Crystal, Space group, Theory, Result
CaFe2O4-type strontium yttrium oxide, -, DFT (PBEsol), cell volume 400.6 Å³; number of formula units Z 4
orthorhombic Mg2Hg2STe3, "Pmm2, no. 25", DFT (r2SCAN), volume of the unit cell 254.1 Å³; number of formula units Z 1; volume per atom 31.77 Å³
rhombohedral Al5As2P3, "R3m, no. 160", GFN1-xTB (tight binding), cell volume V (hexagonal axes) 644.7 Å³; number of formula units Z 3
orthorhombic ThBe2H2 (thorium beryllium hydride), "Pmna, no. 53", DFT (r2SCAN), cell volume V (Z = 2) 112.6 Å³